DFT results

| compound | space group | theory | remark | result |
|---|---|---|---|---|
| Li31Zr16N31 | Cm | DFT (r2SCAN) | - | magnetic moment 0.00 μB per formula unit |
| Sr2RuMnO6 | P4/mcc | mBEEF | other calculations of this phase find no net moment | total spin moment per formula unit 5.29 μB |